{"formula": "YGaN2 (yttrium gallium nitride)", "sg": "P-4m2, No. 115", "xc": "PBEsol on HSE06 bands+SOC", "c-axis electron mobility μn (300 K) [cm²/Vs]": 530.9, "directionally averaged hole mobility at room temperature [cm²/Vs]": 39.02, "basal-plane hole mobility at room temperature [cm²/Vs]": 29.09, "out-of-plane (c-axis) hole mobility at room temperature [cm²/Vs]": 58.87, "average μh in the strain plane at room temperature [cm²/Vs]": 43.98, "μh (300 K, perpendicular to the strained plane) [cm²/Vs]": 29.09}